* KTaF6 [R-3m]: DFT (PBEsol) cell volume V (hexagonal axes) 418.1 Å³, number of atoms in the cell 24
* NbMoSe4 [Pm]: r²SCAN+rVV10 unit-cell volume 127.8 Å³, number of formula units Z 1